According to r2SCAN+rVV10, anti-Th3P4-type Bi<sub>3</sub>Pr<sub>4</sub> has an average vibrational frequency of the praseodymium atoms of 90 cm-1 and an average vibrational frequency of the bismuth atoms of 79 cm-1.

At the r2SCAN level, tetragonal O<sub>5</sub>PTa shows an average vibrational frequency of the tantalum atoms of 190 cm-1, an average vibrational frequency of the phosphorus atoms of 661 cm-1 and an average vibrational frequency of the oxygen atoms of 517 cm-1.

According to r2SCAN, F<sub>6</sub>K<sub>2</sub>Re in P-3m1 has an average vibrational frequency of the potassium atoms of 115 cm-1, an average vibrational frequency of the rhenium atoms of 176 cm-1 and an average vibrational frequency of the fluorine atoms of 289 cm-1.

At the r2SCAN+rVV10 level, BiSr<sub>2</sub> in I4/mmm shows an average phonon frequency of 82 cm-1, a first-moment Debye temperature of 158 K, a max. phononic bandgap width of 0 cm-1, a zero-point energy correction of 15.3 meV per atom and a constant-volume specific heat capacity at 298 K of 0.192 J g⁻¹ K⁻¹.

According to r2SCAN, tetragonal double perovskite Ba<sub>2</sub>HoO<sub>6</sub>Ta has an average vibrational frequency of the barium atoms of 96 cm-1, an average vibrational frequency of the holmium atoms of 152 cm-1, an average vibrational frequency of the tantalum atoms of 182 cm-1 and an average vibrational frequency of the oxygen atoms of 373 cm-1.

According to r2SCAN, CuOP<sub>2</sub>Y<sub>2</sub> in C2/m has an average phonon frequency of 232 cm-1, a first-moment Debye temperature of 446 K, a max. phononic bandgap width of 31 cm-1, a zero-point energy correction of 43.2 meV per atom and a constant-volume specific heat capacity at 298 K of 0.415 J g⁻¹ K⁻¹.

At the r2SCAN level, LuO<sub>2</sub>Rb in R-3m shows an average vibrational frequency of the rubidium atoms of 104 cm-1, an average vibrational frequency of the lutetium atoms of 134 cm-1 and an average vibrational frequency of the oxygen atoms of 370 cm-1.

According to r2SCAN, NTi<sub>3</sub>Zn<sub>3</sub> in Fd-3m has an average vibrational frequency of the titanium atoms of 231 cm-1, an average vibrational frequency of the zinc atoms of 175 cm-1 and an average vibrational frequency of the nitrogen atoms of 489 cm-1.

According to r2SCAN, CrEr<sub>3</sub>S<sub>6</sub> in Pnnm has an average vibrational frequency of the erbium atoms of 107 cm-1, an average vibrational frequency of the chromium atoms of 227 cm-1 and an average vibrational frequency of the sulfur atoms of 254 cm-1.

At the r2SCAN+rVV10 level, C<sub>10</sub>H<sub>10</sub>Br<sub>4</sub>MnN<sub>2</sub> in C2/c shows an average vibrational frequency of the nitrogen atoms of 795 cm-1, an average vibrational frequency of the hydrogen atoms of 1681 cm-1, an average vibrational frequency of the manganese atoms of 134 cm-1, an average vibrational frequency of the carbon atoms of 867 cm-1 and an average vibrational frequency of the bromine atoms of 91 cm-1.

At the r2SCAN+rVV10 level, ZrTeSeS in P21/m shows an average phonon frequency of 166 cm-1, a first-moment Debye temperature of 318 K, a max. phononic bandgap width of 0 cm-1, a zero-point energy correction of 30.9 meV per atom and a constant-volume specific heat capacity at 298 K of 0.284 J g⁻¹ K⁻¹.

According to r2SCAN+U, Be3Mn4Ge3O12S in P-43n has an average vibrational frequency of the beryllium atoms of 660 cm-1, an average vibrational frequency of the manganese atoms of 192 cm-1, an average vibrational frequency of the germanium atoms of 304 cm-1, an average vibrational frequency of the oxygen atoms of 490 cm-1 and an average vibrational frequency of the sulfur atoms of 240 cm-1.